PuIr₃B₂ (space group #191) | r²SCAN | total magnetic moment per atom 0.0 μ_B/atom
CrMnSe₄ (space group #12) | LDA | total magnetic moment per atom 0.9 μ_B/atom
W3Sb (space group Pm-3n) | r²SCAN+rVV10 | total magnetic moment per atom 0.0 μ_B/atom
CsPuBr₂Cl₆ (space group #2) | r²SCAN+U | total magnetic moment per atom 0.3 μ_B/atom
Pb2MnReO6 (space group C2/m) | r²SCAN+U | total magnetic moment per atom 0.4 μ_B/atom
MnZn₁₂ (space group #204), in the MnAl₁₂ lattice | PBEsol | total magnetic moment per atom 0.2 μ_B/atom
AgRu (space group #123) | WC (remark: doubtful) | total magnetic moment per atom 0.0 μ_B/atom
CrS₂ (space group #227) | LDA | total magnetic moment per atom 0.7 μ_B/atom
Ba₄S (space group #221) | r²SCAN+rVV10 | total magnetic moment per atom 0.0 μ_B/atom
Ni8Ir2Ge (space group C2/m) | r²SCAN | total magnetic moment per atom 0.4 μ_B/atom
Sc₆As₅S (space group #12) | r²SCAN | total magnetic moment per atom 0.0 μ_B/atom
CoMg (space group #221) | PBEsol | total magnetic moment per atom 0.3 μ_B/atom
LiCu₂ (space group #227) | r²SCAN | total magnetic moment per atom 0.0 μ_B/atom
Fe₆Ga (space group #166) | r²SCAN | total magnetic moment per atom 2.2 μ_B/atom
Fe₄Ir₂GaSi (space group #115) | optB86b-vdW | total magnetic moment per atom 1.2 μ_B/atom
Li₂Ba₃H₄OCl₂ (space group #139) | r²SCAN | total magnetic moment per atom 0.0 μ_B/atom
Ti₆VBi (space group #38) | r²SCAN | total magnetic moment per atom 0.0 μ_B/atom
MnTcCl₆ (space group #5) | r²SCAN+U+rVV10 | total magnetic moment per atom 0.0 μ_B/atom
Pb(BF₄)Cl (space group #31) | r²SCAN+rVV10 | total magnetic moment per atom 0.0 μ_B/atom
La3GaP4 (space group P21/m) | r²SCAN+rVV10 | total magnetic moment per atom 0.0 μ_B/atom
V₈NH₂ (space group #12) | r²SCAN | total magnetic moment per atom 0.0 μ_B/atom
FeBi₂O₆ (space group #58), pressurized to 10 GPa | HSE06 | total magnetic moment per atom 0.1 μ_B/atom
CaNi₄P₂ (space group #166) | r²SCAN | total magnetic moment per atom 0.2 μ_B/atom
Sc3ZnGa2 (space group P-3m1) | r²SCAN | total magnetic moment per atom 0.0 μ_B/atom
LuZrO₃F (space group #4) | r²SCAN | total magnetic moment per atom 0.0 μ_B/atom
L21 Rh₂MnGe | r²SCAN | total magnetic moment per atom 1.3 μ_B/atom; vs measured: saturation moment per atom = 1.07 μB (L21, spontaneous magnetisation at 4.2 or 5 K)
CuNiO₂ (space group #141) | r²SCAN+U | total magnetic moment per atom 0.0 μ_B/atom
HgCd4Te5 (space group R3m) | HSE06+D3 | total magnetic moment per atom 0.0 μ_B/atom
RbNp₂F₁₁ (space group #72) | r²SCAN+U | total magnetic moment per atom 0.0 μ_B/atom
Ba5Sr5Bi6 (space group Amm2) | r²SCAN+rVV10 | total magnetic moment per atom 0.1 μ_B/atom
Pd3Pb (space group Pm-3m) | r²SCAN | total magnetic moment per atom 0.0 μ_B/atom
AgAsO₃ (space group #12) | r²SCAN | total magnetic moment per atom 0.0 μ_B/atom